DFT results

At the r²SCAN level, hexagonal Ce8CoGa3 (P63mc) shows a convex hull distance ΔE_hull of 31 meV/atom, a cohesive energy of the solid of 4.09 eV per atom, a N(EF) of 1.38 per eV per atom, a bare linear specific-heat coefficient γb of 39.0 mJ/(mol K²) and a calculated density of 7.72 g/cm^3.

At the r2SCAN+rVV10 level, monoclinic Y4TeSe5 (C2/m) shows a constant-volume heat capacity (Cv, 50 K) of 98 J/(mol K), a constant-volume heat capacity (Cv, 100 K) of 183 J/(mol K), a constant-volume heat capacity (Cv, 200 K) of 229 J/(mol K), a constant-volume heat capacity (Cv, 298 K) of 240 J/(mol K), a constant-volume heat capacity (Cv, 600 K) of 247 J/(mol K) and a constant-volume heat capacity (Cv, 1000 K) of 249 J/(mol K).

At the r²SCAN level, SrAgGa4 (Cmcm) shows a convex hull distance ΔE_hull of 147 meV/atom, a cohesive energy of the solid of 2.92 eV per atom, a N(EF) of 0.25 per eV per atom, a bare linear specific-heat coefficient γb of 3.54 mJ/(mol K²) and a calculated density of 6.38 g/cm^3.

According to GGA-PBEsol, cubic MgZrIrIn (F-43m) has a frequency of the lowest Γ-point optical mode (negative values denote imaginary frequencies) of 129.8 cm^-1, an average ε∞ of 20.35, a mean coefficient of linear thermal expansion at T = 300 K of 10.13 10⁻⁶/K, a mode-averaged Grüneisen parameter at T = 300 K of 1.962, an isobaric heat capacity Cp at T = 300 K of 95.00 J/(mol K) and a 298.15 K entropy of 135.00 J/(mol K).

At the PBEsol+DMFT level, orthorhombic RuCo4Si5 (Cmmm) shows an electronic heat capacity coefficient of 35.65 mJ/(mol K²).

At the r2SCAN+rVV10 level, monoclinic Ag3Hg2Cl8 (C2/m) shows a convex hull distance ΔE_hull of 56 meV/atom, a cohesive energy of the solid of 2.34 eV per atom, a N(EF) of 0.58 per eV per atom, a bare linear specific-heat coefficient γb of 17.8 mJ/(mol K²), a calculated density of 5.16 g/cm^3 and a spin-orbit-corrected formation energy per atom of -0.687 eV per atom.

At the PBEsol+DMFT level, CaNb2Ir2 (I4/mmm) shows an electronic heat capacity coefficient of 7.095 mJ/(mol K²).

According to r²SCAN, Ti3Cu4In2 (P-3m1) has a convex hull distance ΔE_hull of 31 meV/atom, a cohesive energy of the solid of 3.99 eV per atom, a N(EF) of 0.37 per eV per atom, a bare linear specific-heat coefficient γb of 7.83 mJ/(mol K²) and a calculated density of 7.59 g/cm^3.

According to PBEsol+DMFT, rhombohedral Ta2NbB6 (R-3m) has an electronic heat capacity coefficient of 7.461 mJ/(mol K²).

According to r²SCAN, trigonal Ba3Cu2 (P-3m1) has a convex hull distance ΔE_hull of 113 meV/atom, a cohesive energy of the solid of 2.70 eV per atom, a N(EF) of 0.69 per eV per atom, a bare linear specific-heat coefficient γb of 8.15 mJ/(mol K²) and a calculated density of 4.93 g/cm^3.

According to r²SCAN, TiNiSi-type MnCoSi has a phonon entropy Sph(50 K) of 2.7 J/(mol K), a phonon entropy Sph(100 K) of 15.6 J/(mol K), a phonon entropy Sph(200 K) of 45.9 J/(mol K), a phonon entropy Sph(298 K) of 69.9 J/(mol K), a phonon entropy Sph(600 K) of 118.2 J/(mol K) and a phonon entropy Sph(1000 K) of 155.7 J/(mol K).

At the r²SCAN level, PdAl with Co on 1 of 12 Pd sites shows a volumetric change from elements to compound of -6.55 %, a formation enthalpy ΔHf of -0.874 eV/atom and a ΔE vs. competing phases of 0.027 eV/atom.

According to r2SCAN+U+rVV10, orthorhombic Mn(OH)Cl (Pnma) has a constant-volume heat capacity (Cv, 50 K) of 17.6 J/(mol K), a constant-volume heat capacity (Cv, 100 K) of 38.8 J/(mol K), a constant-volume heat capacity (Cv, 200 K) of 62.4 J/(mol K), a constant-volume heat capacity (Cv, 298 K) of 74.0 J/(mol K), a constant-volume heat capacity (Cv, 600 K) of 86.0 J/(mol K) and a constant-volume heat capacity (Cv, 1000 K) of 90.4 J/(mol K).

At the PBEsol+DMFT level, Pt2Mo-type VNi2 (Immm) shows an electronic heat capacity coefficient of 8.529 mJ/(mol K²).

At the r²SCAN level, tetragonal Ti4CrSb2 (I4/mcm) shows a convex hull distance ΔE_hull of 91 meV/atom, a cohesive energy of the solid of 4.28 eV per atom, a N(EF) of 0.28 per eV per atom, a bare linear specific-heat coefficient γb of 4.69 mJ/(mol K²), a calculated density of 6.04 g/cm^3 and a spin-orbit-corrected formation energy per atom of -0.381 eV per atom.

At the r²SCAN level, Rh5Ir (Amm2) shows a convex hull distance ΔE_hull of 54 meV/atom, a cohesive energy of the solid of 5.68 eV per atom, a N(EF) of 1.49 per eV per atom, a bare linear specific-heat coefficient γb of 21.12 mJ/(mol K²), a calculated density of 14.13 g/cm^3 and a spin-orbit-corrected formation energy per atom of 0.032 eV per atom.